Calculated properties

Task: estimate the G0W0@HSE06 result for AgAuF4 (I4/mcm, #140) (start: HSE06).
Answer: lowest direct QP gap from one-shot GW starting from HSE06 5.54 eV and excess of the smallest direct quasiparticle bandgap over the fundamental one in one-shot GW from HSE06 0.05 eV